Computed values

TlS (thallium sulfide) (space group Fm-3m) | PBEsol | density 8.38 g/cm³ | energy above competing phases 10 meV/atom | states at Fermi level 0.56 per eV per atom [measured: TlS (tetragonal, I4/mcm): density = 7.61 g/cm³]
MgMo2O4 (magnesium molybdenum oxide) (space group Fd-3m) | r2SCAN+U | density 5.49 g/cm³ | energy above competing phases -4 meV/atom
As31Ge12Sb22Te35 glass | r2SCAN+rVV10 (remark: a learned potential made the glass) | density 5.565 g/cm³ | Young's modulus 25.353 GPa | mean coordination 2.833 | mean bond length 2.688 Å | formation energy 0.069 eV/atom
amorphous Si58Sr42 oxide | a learned potential | density 3.321 g/cm³ | number density 65.863 atoms/nm³ | mean coordination of the cations 5.207
GeO2 (space group I4/m) | r2SCAN | density 5.10 g/cm³ | energy above competing phases 67 meV/atom | cohesive energy 4.94 eV/atom [measured: GeO2 (phase not stated): density = 4.3 g/cm³; GeO2 (tetragonal, P42/mnm): cohesive energy = 4.9919 eV per atom (0 K)]
RbBrF (space group I4/mmm) | HSE06 | density 3.696 g/cm³ | mean distance to the nearest neighbour 2.542 Å | lattice constant a 4.088 Å | lattice constant c 19.83 Å | mean distance from the Br site to its 2 nearest neighbours 2.427 Å
Ba3Y2P4 (space group C2/c) | r2SCAN | density 4.50 g/cm³ | energy above competing phases 56 meV/atom | cohesive energy 4.57 eV/atom
MgCrO4 (magnesium chromium oxide) (space group Pnma) | r2SCAN | density 3.06 g/cm³ | energy above competing phases 50 meV/atom | cohesive energy 4.99 eV/atom